DFT results

Task: estimate the r²SCAN result for LiPt2Zn (P4/mmm).
Answer: atomic volume 13.6 Å^3/atom